First-principles data

## TcMn3Po4 in Pban
r²SCAN+rVV10 results
unit cell volume (Z = 2): 473.1 Å³

## Ta2V in P4/nmm
PET-OMat-S (machine-learned potential) results
unit-cell volume (Z = 2): 100.6 Å³

## NbCuRhAl in P4mm
r²SCAN results
unit cell volume: 56.62 Å³
number of formula units Z: 1
volume per atom: 14.16 Å³

## BNbS4 in I4_1/amd
MACE-MPA-0 (machine-learned potential) results
unit cell volume: 426.2 Å³
number of formula units Z: 4

## Sc3Pd2Zn in P4/mmm
GGA-PBEsol results
unit cell volume (6 atoms): 105.6 Å³

## CdZnSSe in P3m1
MACE-MPA-0 (machine-learned potential) results
conventional cell volume (8 atoms): 200.0 Å³

## Sr2Au5Cd6O2 in I4/mmm
r²SCAN+rVV10 results
conventional cell volume (Z = 2): 554.4 Å³
volume per atom: 18.48 Å³

## antimony tritelluride (Sb2Te3) in C2/m
r²SCAN+D4 results
cell volume V: 675.8 Å³
number of formula units Z: 4

## ReP2O7 in P2_1
r²SCAN results
conventional cell volume (Z = 2): 266.6 Å³

## MnCuIn2 in P4/mmm
AM05 results
unit cell volume: 65.72 Å³
number of atoms in the cell: 4

## Ti2IrSi2 in P4/mbm
r²SCAN results
unit cell volume: 145.7 Å³
number of atoms in the cell: 10

## K4Li3Tl2Ga3F18 in P-3m1
r²SCAN results
conventional cell volume (Z = 1): 395.7 Å³
volume per atom: 13.19 Å³

## C14H12N2O in P-1
r²SCAN+rVV10 results
unit cell volume: 523.7 Å³
number of formula units Z: 2

## rock salt zinc telluride
r²SCAN results
unit cell volume: 188.1 Å³
number of formula units Z: 4
volume per atom: 23.51 Å³

## Mg8Au3Sn2 in Cmmm
r²SCAN results
conventional cell volume (Z = 2): 579.1 Å³
volume per atom: 22.27 Å³

## chalcopyrite copper aluminum sulfide in I-42d
GGA-PBE results
unit cell volume (16 atoms): 302.4 Å³
volume per atom: 18.90 Å³

## VPd2Au in I4/mmm
r²SCAN results
cell volume (8 atoms): 122.1 Å³

## wurtzite InSb in P63mc
revPBE results
volume of the conventional unit cell: 148.7 Å³
number of formula units Z: 2

## LaGaO3 in I4/mcm
GGA-PBE results
unit cell volume (Z = 4): 241.9 Å³

## Hf4Ga3Al in Pmm2
r²SCAN+SOC results
unit cell volume: 148.9 Å³
number of formula units Z: 1

## Na2SrUTe4 in I-4m2
r²SCAN+rVV10 results
cell volume V (Z = 2): 530.9 Å³
volume per atom: 33.18 Å³

## HgZnSSe in Cm
HSE results
volume of the unit cell (16 atoms): 391.4 Å³

## HfTa4C5 in R-3m
PET-OMAD-S (machine-learned potential) results
volume of the conventional unit cell (hexagonal axes, Z = 3): 334.8 Å³

## Bi3Se4 in R-3m
PBE+D3(BJ) results
cell volume V (hexagonal axes): 595.3 Å³
number of formula units Z: 3
volume per atom: 28.35 Å³